When CaSc2Ga9 in P4/mmm is calculated with r²SCAN, the plasma energy is 6.13 eV, the rms Fermi velocity ⟨v_F²⟩^(1/2) is 7.95 ×10⁵ m/s, the ρλ is 11.3 ×10⁻¹⁶ Ω m², the smallest principal plasma frequency is 6.11 eV, the largest principal plasma frequency is 6.18 eV and the product of bulk resistivity and mean free path (ρ0λ) along the optimal axis is 11.3 ×10⁻¹⁶ Ω m². We ran r²SCAN on Fe2CuAl2 in R-3m and found that its cell volume per atom is 12.5 Å^3/atom. When amorphous Ge26As5Te44Se25 is calculated with r2SCAN+rVV10 (remark: a learned potential made the glass), the density (d) is 4.986 g/cm3, the Young's modulus (Y) is 20.176 GPa, the ⟨CN⟩ is 2.617, the avg. bond length is 2.561 Å and the formation energy is -0.028 eV atom⁻¹. We ran PET-OMat-S (machine-learned potential) on Y2Co2CSi2 in C2/m (under 1.5 GPa pressure) and found that its minimum optical phonon frequency ω_min at the Γ point (imaginary modes negative) is 143.1 cm⁻¹. We ran r²SCAN on LiCeCuCl6 in P-1 and found that its spin polarisation P(EF) is 100 %. When MgMn3O7 in R-3 is calculated with r2SCAN+U and HSE06, the highest polar longitudinal optical phonon frequency is 748 cm⁻¹. We ran r²SCAN on TiV5Ir2 in P-4m2 and found that its spectral width of the hyperbolic regime is 0.00 eV and its absorptive part ε2 of the interband dielectric function averaged from 800 to 2500 nm is 62. When Sc2SbAsSe6 in Pm is calculated with WC, the cell volume per atom is 25.0 Å^3/atom. When electrons in RhSn in P213 is calculated with HSE06+SOC, the S (300 K, doping 1e+18 cm⁻³) is 33 uV/K, the S (300 K, doping 1e+19 cm⁻³) is 32 uV/K, the S (300 K, doping 1e+20 cm⁻³) is 32 uV/K and the S (300 K, doping 1e+21 cm⁻³) is -18 uV/K. We ran r²SCAN on IrOs2Te6 in Pnma and found that its theoretical density is 10.34 g/cm3, its ΔE vs. competing phases is 20 meV per atom, its cohesive energy per atom is 4.30 eV atom⁻¹ and its density of states at the Fermi level is 0.23 per eV per atom. When C4H14CuK2N6O8 in P21/c is calculated with r2SCAN+rVV10, the per-atom electron population of the occupied O(2p) states is 4.9, the occupied O 2p band centre relative to the VBM is -4.78 eV, the per-atom electron population of the occupied N(2p) states is 3.8, the occupied N 2p band centre relative to the VBM is -5.16 eV, the per-atom electron population of the occupied H(1s) states is 0.4 and the occupied H 1s band centre relative to the VBM is -8.40 eV. When Sr3Th2ZrAs6 in C2/m is calculated with r2SCAN+rVV10, the electric field gradient (EFG) Vzz at thorium nuclei is 4.31 ×10²¹ V/m², the (Vxx − Vyy)/Vzz at the Th site is 0.03, the abs(CQ) for Th is 324 MHz, the highest-frequency Th NQR line is 97.2 MHz, the electric field gradient (EFG) Vzz at zirconium nuclei is -0.129 ×10²¹ V/m² and the (Vxx − Vyy)/Vzz at the Zr site is 0.72. We ran GGA-PBEsol on BaLaPd4GeSi3 in P4/nmm and found that its ΔHf is -0.84 eV atom⁻¹. We ran r2SCAN+rVV10 on KHg2NbMo2Te2Se4 in C2 and found that its calculated minimum direct energy gap is 0.94 eV. We ran r²SCAN on Mo3S4 in P-1 and found that its arithmetic mean of the phonon frequencies is 263 cm⁻¹, its Debye temperature from the first moment of the phonon density of states is 505 K, its width of the widest forbidden frequency range between phonon bands is 11 cm⁻¹, its zero-point energy is 49.0 meV per atom and its specific heat capacity at constant volume cV (T = 298 K) is 0.363 J/g·K. When ZrPd3Au2 in Cmmm is calculated with r²SCAN, the calculated band gap Eg is 0.00 eV. When mobile electrons in SnBS3 in P21/c is calculated with r2SCAN+SOC, the S (600 K, doping 1e+18 cm⁻³) is -618 uV/K, the S (600 K, doping 1e+19 cm⁻³) is -421 uV/K, the S (600 K, doping 1e+20 cm⁻³) is -232 uV/K and the S (600 K, doping 1e+21 cm⁻³) is -81 uV/K. We ran r²SCAN on α-silver aluminate (at T = 300 K) and found that its phonon thermal conductivity is 43 W m-1 K-1, its κL (isotopically pure) is 44 W m-1 K-1, its lattice thermal conductivity at a grain size of 100 nm is 27 W m-1 K-1, its thermal diffusivity α (lattice only) is 16 mm²/s, its CV per unit volume is 2.76 MJ/(m³ K) and its heat-capacity-weighted relative anharmonic linewidth (% of phonon frequency) is 0.87. When a film of tetragonal CuInSe2(110) on cubic Na2S(110) is calculated with r2SCAN+rVV10, the work per unit area to separate the interface into two free surfaces is 0.622 J/m^2, the shortest interatomic distance across the interface is 2.53 Å and the interface dipole is 1.47 eV. When TiRh2Ir in P4/mmm is calculated with r²SCAN, the cell volume per atom is 14.1 Å^3/atom. When jadeite (NaAlSi2O6) in C2/c (at 600 K) is calculated with r²SCAN, the 50% quantile of the κL-weighted phonon frequency distribution for a 100 nm grain size is 126 cm⁻¹ and the 90% quantile of the κL-weighted phonon frequency distribution for a 100 nm grain size is 531 cm⁻¹. We ran r²SCAN on BaIn2Ga2 in I4/mmm and found that its optical absorption per unit volume of a small spherical particle in water between 400 and 700 nm is 13 μm²/μm³ and its optical absorption per unit volume of a small spherical particle in water between 700 and 1350 nm is 4.8 μm²/μm³. When Hg2SnSiP4 in I-4 is calculated with r²SCAN, the total (electronic + ionic) dielectric constant is 18.1. We ran r2SCAN+U on InV3O9 in C2/c and found that its B0 is 33 GPa. When Sc2IrGa in Fm-3m is calculated with r²SCAN, the mean Bader charge on scandium atoms is 1.56 e, the mean Bader charge on iridium atoms is -2.30 e and the mean Bader charge on gallium atoms is -0.82 e. We ran r²SCAN on Mg3MnNi8 in R3m and found that its saturation magnetisation μ_0M_s is 0.57 T and its spin polarisation P(EF) is -51 %. When the cubic SrS(100)/tetragonal Ba2SnO4(001) heterojunction, fit 2 is calculated with r2SCAN+rVV10 with HSE06 band edges, the valence-band edge of SrS above that of Ba2SnO4 is 0.668 eV and the conduction-band edge of SrS above that of Ba2SnO4 is -0.337 eV. When Na on the K site in KNa2P3O9 in P-1 (growth conditions giving the lowest defect formation energy) is calculated with r2SCAN with HSE06 band edges, the defect formation energy at the valence band maximum (q = 0) is 0.20 eV. When C14H10IN3O2 in P-1 is calculated with r2SCAN+rVV10, the mean Bader charge on carbon atoms is 0.09 e, the mean Bader charge on hydrogen atoms is 0.09 e, the mean Bader charge on oxygen atoms is -0.50 e, the mean Bader charge on nitrogen atoms is -0.43 e and the mean Bader charge on iodine atoms is 0.13 e. We ran MACE-MPA-0 (machine-learned potential) on HgAsP in R3m and found that its elastic stiffness coefficient c44 is 3.67 GPa and its Poisson's ratio (Hill) is 0.295. When AlB2-type thorium disilicide is calculated with r²SCAN, the ε2^inter(0.5 eV) is 69, the ε2^inter(0.75 eV) is 82, the ε2^inter(1 eV) is 77, the ε2^inter(1.25 eV) is 56, the ε2^inter(1.5 eV) is 29 and the ε2^inter(2 eV) is 17. We ran r²SCAN on YNi2Si3 in I4/mmm and found that its DOS at the Fermi level is 0.47 per eV per atom.